Calculated properties

compound; space group; functional; remark; result
cesium yttrium zinc selenide (CsYZnSe₃); Cmcm; vdW-DF-cx; -; cell volume (Z = 4) 701.0 Å³
Ta-Nb-Cr-Mo compound TaNbCr₂Mo₂; Imm2; DFT (PBEsol); -; "cell volume 181.2 Å³; number of atoms in the cell 12; volume per atom 15.10 Å³"
copper tungsten silicide (Cu₅WSi₄); P4/mmm; DFT (r2SCAN); -; cell volume (10 atoms) 129.0 Å³
pyrophanite (TiMnO₃); -; MACE-MPA-0 (machine-learned potential); not the ground state; cell volume (hexagonal axes, 30 atoms) 342.7 Å³
C₆H₂B₂Cl₂S₄; P-1; r²SCAN+D3(BJ); -; cell volume (16 atoms) 284.1 Å³
ThP; Pm-3m; DFT (PBEsol); -; "cell volume (Z = 1) 43.25 Å³; volume per atom 21.62 Å³"
La-Hg compound LaHg₂; P6/mmm; PET-OMAD-S (machine-learned potential); -; "cell volume 75.36 Å³; number of atoms in the cell 3; volume per atom 25.12 Å³"
tantalum niobium vanadium oxide (TaNbV₂O₁₀); Pm; DFT (PBE); -; "cell volume 223.5 Å³; number of formula units Z 1"
La₃PS₂; P-3m1; r²SCAN+rVV10; -; "cell volume 156.2 Å³; number of atoms in the cell 6"
lithium cyanide; Pnma; DFT (PBE); -; cell volume (Z = 4) 219.8 Å³
V₂CGe; P6₃/mmc; DFT-LDA; -; cell volume (Z = 2) 90.86 Å³
SiH; P-3m1; HSE06+D3; -; "cell volume 61.52 Å³; number of formula units Z 2"
potassium thallium oxide (KTl₅O₃); P2/m; DFT (r2SCAN); -; "cell volume 433.3 Å³; number of formula units Z 2"
Na3SbSe4; I-42m; DFT (PBEsol); -; "cell volume 521.2 Å³; number of atoms in the cell 16"
rock-salt TaC; Fm-3m; DFT (PBEsol); -; cell volume (8 atoms) 87.52 Å³
lutetium niobium selenide (LuNbSe₄); P-6m2; optB88-vdW; -; cell volume (6 atoms) 150.0 Å³
Tl2Cu2SnS4; Ibam; DFT (PBE); -; "cell volume 856.1 Å³; number of atoms in the cell 36"
scandium gallium telluride (Sc₂GaTe); Cmcm; DFT (r2SCAN); -; "cell volume 361.6 Å³; number of formula units Z 4; volume per atom 22.60 Å³"
ordered In₀.₂Ga₀.₈N; R3m; hybrid DFT (HSE06); -; cell volume (hexagonal axes, 30 atoms) 364.8 Å³
calcium cerium iodide (CaCe₂I₆); C2/m; r²SCAN+rVV10; -; "cell volume 726.7 Å³; number of formula units Z 2"
SnGeSe₂; P2₁/c; rVV10; -; "cell volume 432.7 Å³; number of formula units Z 4; volume per atom 27.05 Å³"
indium aluminum phosphide (InAl₂P₃); Pmm2; MS2; -; cell volume (Z = 2) 264.0 Å³
niobium dioxide; C2/m; r²SCAN+rVV10; -; cell volume (Z = 8) 276.0 Å³
Co3Cu4Ni; Pm; DFT (PBEsol); -; cell volume (Z = 1) 86.86 Å³
sodium thallium nickel fluoride (NaTl₂NiF₆); Fm-3m; PBE+U; -; "cell volume 594.4 Å³; number of formula units Z 4"
palladium nickel germanide (PdNiGe₂); P2₁/m; PET-OMat-S (machine-learned potential); -; cell volume (8 atoms) 121.5 Å³
Sc-Rh-Cd compound Sc₃Rh₄Cd; R-3m; DFT (r2SCAN); -; cell volume (hexagonal axes, 24 atoms) 392.4 Å³
L12 CrPt₃; -; BEEF-vdW; -; "cell volume 61.84 Å³; number of atoms in the cell 4"
lanthanum titanium trioxide; I4/mcm; DFT (PBE); -; "cell volume (20 atoms) 246.8 Å³; volume per atom 12.34 Å³"
OsGe; P213; DFT (PBEsol); -; "cell volume 116.4 Å³; number of formula units Z 4"
zinc mercury indium fluoride (ZnHgIn₂F₁₀); P-1; hybrid DFT (HSE06); -; "cell volume 213.9 Å³; number of atoms in the cell 14"
AuInSTe; Cm; GAM; doubtful: this method may have relaxed the cell to another structure than the given one; "cell volume 263.8 Å³; number of formula units Z 2"